compound & symmetry & functional & remark & result \\
\hline
TlFeTe2 & I-4m2, #119 & r2SCAN+rVV10 & - & magnetic moment 0.00 μB per formula unit \\
Na$_2$LiMoF$_6$ (sodium lithium molybdenum fluoride) & Fm-3m & r2SCAN meta-GGA & another spin order may be lower & net magnetic moment 3.0 μB/formula unit \\
GdCo2RhB2 & Cmmm & r2SCAN meta-GGA & - & total magnetic moment 0.00 μB/formula unit \\
Sc$_4$N$_3$S & R-3m & r2SCAN meta-GGA & - & total magnetic moment 0.00 μB/formula unit \\
KNiRhCl6 & P-31m & DFT (PBEsol) & another spin order may be lower & magnetic moment 1.50 μB/formula unit \\
MnFe$_2$ intermetallic & Cmcm & r2SCAN meta-GGA & - & total magnetic moment 0.00 μB/formula unit \\
NbCo$_2$Ni intermetallic & P4/mmm & r2SCAN meta-GGA & - & magnetic moment per formula unit 4.10 μB \\
SrCo$_2$As$_2$ (strontium cobalt arsenide) & I4/mmm & r2SCAN meta-GGA & - & magnetic moment 0.00 μB per formula unit \\
VMoB$_2$ (vanadium molybdenum boride) & Amm2 & r2SCAN meta-GGA & - & total spin moment 0.00 μB/formula unit \\
MgZnTiO4 & Imma & HSE06 hybrid DFT & - & magnetic moment 0.00 μB per formula unit \\
Na$_2$MoOBr$_5$ & I4mm & DFT-LDA & not the ground state & total moment μ$_{tot}$ 1.00 μB per formula unit \\
AgCoPtO4 & Imma & r2SCAN meta-GGA & - & magnetic moment per formula unit 0.00 μB \\